Computed values

formula  symmetry  system  method  remark  result
Pb$_3$S$_4$  Pbam  -  PBEsol  -  reflectance at 589 nm 33.64 %; refractive index at 589 nm 3.370; extinction coefficient at 589 nm 1.102; refractive index at 193 nm 1.169; extinction coefficient at 193 nm 2.018
Nb$_6$GaCo  Pm$\bar{3}$  -  r²SCAN  -  reflectance at 589 nm 66.82 %; refractive index at 589 nm 2.974; extinction coefficient at 589 nm 4.479; refractive index at 193 nm 1.641; extinction coefficient at 193 nm 2.825
Ir$_2$HgGa  Pm$\bar{3}$m  -  r²SCAN  doubtful  reflectance at 589 nm 50.61 %; refractive index at 589 nm 3.236; extinction coefficient at 589 nm 2.874; extinction coefficient at 193 nm 2.122
PdPb  Pnma  -  AM05  -  reflectance at 589 nm 63.70 %; refractive index at 589 nm 2.440; extinction coefficient at 589 nm 3.879; refractive index at 193 nm 1.048; extinction coefficient at 193 nm 1.877
Sr2HfPtO6  Fm-3m  at 10 GPa  HSE06+BSE  -  reflectance at 589 nm 14.99 %; refractive index at 589 nm 2.264
HfPdNiAl  P$\bar{6}$m2  -  r²SCAN  -  reflectance at 589 nm 38.22 %; refractive index at 589 nm 3.036; extinction coefficient at 589 nm 1.835; refractive index at 193 nm 1.521; extinction coefficient at 193 nm 2.008